Calculated properties

When Cs3InSe3 [C2/m] is calculated with r²SCAN+rVV10, the Cs 5p orbital occupancy per atom is 6.0, the Cs 5p-band center vs. VBM (occupied states) is -7.93 eV, the In 5s orbital occupancy per atom is 1.0, the In 5s-band center vs. VBM (occupied states) is -5.23 eV, the In 5p orbital occupancy per atom is 1.7 and the Se 4p orbital occupancy per atom is 5.0.
We ran r²SCAN on Mg2Au6Ga [P42/mnm, tetragonal] and found that its Au 5d orbital occupancy per atom is 9.8, its normalized first moment of the occupied Au 5d projected density of states about EF is -4.92 eV, its Ga 4s orbital occupancy per atom is 1.4, its normalized first moment of the occupied Ga 4s projected density of states about EF is -7.20 eV, its Ga 4p orbital occupancy per atom is 2.8 and its normalized first moment of the occupied Ga 4p projected density of states about EF is -4.32 eV.
When CaGaGe3 [P21/m, monoclinic] is calculated with r²SCAN, the Ga 4s orbital occupancy per atom is 1.1, the normalized first moment of the occupied Ga 4s projected density of states about EF is -7.43 eV, the Ga 4p orbital occupancy per atom is 2.1, the normalized first moment of the occupied Ga 4p projected density of states about EF is -4.34 eV, the Ge 4s orbital occupancy per atom is 1.4 and the normalized first moment of the occupied Ge 4s projected density of states about EF is -9.14 eV.
We ran r²SCAN on Nb12ZnGa3 [Pmmm, orthorhombic] and found that its Nb 4d orbital occupancy per atom is 4.3, its normalized first moment of the occupied Nb 4d projected density of states about EF is -1.92 eV, its Zn 3d orbital occupancy per atom is 9.9, its normalized first moment of the occupied Zn 3d projected density of states about EF is -7.12 eV, its Ga 4s orbital occupancy per atom is 1.0 and its normalized first moment of the occupied Ga 4s projected density of states about EF is -7.11 eV.
When Rb2SrCeS4 [P2/m] is calculated with r²SCAN+rVV10, the Rb 4p orbital occupancy per atom is 6.0, the Rb 4p-band center vs. VBM (occupied states) is -10.07 eV, the Ce 5d orbital occupancy per atom is 2.1, the Ce 4f orbital occupancy per atom is 1.0, the Ce 4f-band center vs. VBM (occupied states) is -0.68 eV and the S 3p orbital occupancy per atom is 5.0.
We ran r²SCAN on Hf3Ti2Al4 [C2/m, monoclinic] and found that its Hf 5d orbital occupancy per atom is 3.1, its normalized first moment of the occupied Hf 5d projected density of states about EF is -1.89 eV, its Ti 3d orbital occupancy per atom is 2.9, its normalized first moment of the occupied Ti 3d projected density of states about EF is -1.23 eV, its Al 3p orbital occupancy per atom is 2.4 and its normalized first moment of the occupied Al 3p projected density of states about EF is -2.74 eV.
When NbSbF10 [P-1] is calculated with r²SCAN+rVV10, the Nb 4d orbital occupancy per atom is 2.2, the Nb 4d-band center vs. VBM (occupied states) is -3.33 eV, the Sb 5s orbital occupancy per atom is 0.6, the Sb 5s-band center vs. VBM (occupied states) is -6.95 eV, the Sb 5p orbital occupancy per atom is 0.8 and the Sb 5p-band center vs. VBM (occupied states) is -3.52 eV.
When LaY2Mg3Ir2Pt [Amm2, orthorhombic] is calculated with r²SCAN, the La 5d orbital occupancy per atom is 2.5, the normalized first moment of the occupied La 5d projected density of states about EF is -2.59 eV, the La 4f orbital occupancy per atom is 0.2, the normalized first moment of the occupied La 4f projected density of states about EF is -1.89 eV, the Y 4d orbital occupancy per atom is 2.1 and the normalized first moment of the occupied Y 4d projected density of states about EF is -2.51 eV.
When Ba3Ag4In4 [C2/m, monoclinic] is calculated with r²SCAN, the In 5p orbital occupancy per atom is 2.7 and the normalized first moment of the occupied In 5p projected density of states about EF is -1.74 eV.
When YFeGa3 [Pm-3m, cubic] is calculated with r²SCAN, the Ga 4p orbital occupancy per atom is 2.2 and the normalized first moment of the occupied Ga 4p projected density of states about EF is -3.36 eV.
We ran r²SCAN on SrNi2Ge2 [P4/nmm] and found that its Ni 3d orbital occupancy per atom is 8.9, its normalized first moment of the occupied Ni 3d projected density of states about EF is -1.92 eV, its Ge 4s orbital occupancy per atom is 1.6, its normalized first moment of the occupied Ge 4s projected density of states about EF is -8.76 eV, its Ge 4p orbital occupancy per atom is 3.2 and its normalized first moment of the occupied Ge 4p projected density of states about EF is -3.04 eV.
We ran r²SCAN on Ni4AuIn [F-43m, cubic] and found that its In 5p orbital occupancy per atom is 2.5 and its normalized first moment of the occupied In 5p projected density of states about EF is -4.40 eV.